{"compound": "CaY2Ni9", "space_group": "R3m, #160", "method": "r2SCAN meta-GGA", "V_zz at the Ca nucleus [×10²¹ V/m²]": -0.09, "asymmetry parameter of the electric field gradient at Ca": 0.00, "absolute value of the nuclear quadrupole coupling constant of calcium [MHz]": 0.090, "highest ν_NQR(Ca) [MHz]": 0.019}
{"compound": "GdRhIn", "space_group": "P-62m, #189", "method": "r2SCAN meta-GGA", "V_zz at the Gd nucleus [×10²¹ V/m²]": -4.46, "asymmetry parameter of the electric field gradient at Gd": 0.28, "absolute value of the nuclear quadrupole coupling constant of gadolinium [MHz]": 137, "highest ν_NQR(Gd) [MHz]": 69.4, "V_zz at the In nucleus [×10²¹ V/m²]": 2.41, "asymmetry parameter of the electric field gradient at In": 0.91}
{"compound": "HfNi2Pt", "space_group": "Cmcm, #63", "method": "r2SCAN meta-GGA", "V_zz at the Hf nucleus [×10²¹ V/m²]": -6.25, "absolute value of the nuclear quadrupole coupling constant of hafnium [MHz]": 509, "highest ν_NQR(Hf) [MHz]": 109, "V_zz at the Ni nucleus [×10²¹ V/m²]": 2.95, "asymmetry parameter of the electric field gradient at Ni": 0.71}
{"compound": "Ag2Ga2Sn", "space_group": "P4/mbm, #127", "method": "r2SCAN meta-GGA", "V_zz at the Sn nucleus [×10²¹ V/m²]": -7.67, "asymmetry parameter of the electric field gradient at Sn": 0.00}
{"compound": "SrNiIrB2", "space_group": "I-4m2, #119", "method": "r2SCAN meta-GGA", "V_zz at the Sr nucleus [×10²¹ V/m²]": -7.56, "asymmetry parameter of the electric field gradient at Sr": 0.00, "absolute value of the nuclear quadrupole coupling constant of strontium [MHz]": 55.8, "highest ν_NQR(Sr) [MHz]": 9.29, "V_zz at the Ni nucleus [×10²¹ V/m²]": -1.26, "asymmetry parameter of the electric field gradient at Ni": 0.00}
{"compound": "KAuTe2", "space_group": "P4/mbm, #127", "method": "r2SCAN+rVV10", "V_zz at the K nucleus [×10²¹ V/m²]": 0.079, "asymmetry parameter of the electric field gradient at K": 0.00, "absolute value of the nuclear quadrupole coupling constant of potassium [MHz]": 0.115, "highest ν_NQR(K) [MHz]": 0.058, "V_zz at the Te nucleus [×10²¹ V/m²]": -56.3, "asymmetry parameter of the electric field gradient at Te": 0.01}
{"compound": "Tl3HfSb3Se8", "space_group": "R-3m, #166", "method": "r2SCAN+rVV10", "V_zz at the Sb nucleus [×10²¹ V/m²]": 2.68, "asymmetry parameter of the electric field gradient at Sb": 0.69, "absolute value of the nuclear quadrupole coupling constant of antimony [MHz]": 35.2, "highest ν_NQR(Sb) [MHz]": 9.81}
{"compound": "NbMoCo6", "space_group": "P-6m2, #187", "method": "r2SCAN meta-GGA", "V_zz at the Nb nucleus [×10²¹ V/m²]": -2.00, "asymmetry parameter of the electric field gradient at Nb": 0.00, "absolute value of the nuclear quadrupole coupling constant of niobium [MHz]": 15.5, "highest ν_NQR(Nb) [MHz]": 2.58, "V_zz at the Mo nucleus [×10²¹ V/m²]": -2.15, "asymmetry parameter of the electric field gradient at Mo": 0.00}